Simulation summary

DFT-LDA gives In2Al3N5 [I-4m2] a volume of the unit cell of 240.7 Å³ and a number of formula units Z of 2.
PET-OMat-S+D3(BJ) (machine-learned potential) predicts that ZrTi2Pt3Si3 [P3m1] has a volume of the conventional unit cell of 155.0 Å³ and a number of atoms in the cell of 9.
r2SCAN meta-GGA predicts that Sc4Ru5In [P4/mmm] has a cell volume of 163.3 Å³ and a number of atoms in the cell of 10.
DFT (PBEsol) predicts that MgB2GeO6 [R-3] has a volume of the unit cell (hexagonal axes) of 262.5 Å³ and a number of atoms in the cell of 30.